Q: What does PBEsol give for WC-type zirconium monotelluride (-1.2% axial strain in the [0001] direction) (remark: doubtful)?
A: The mean density of states in a window of roughly ±0.2 eV centred on E_F is 0.158 states/eV per atom.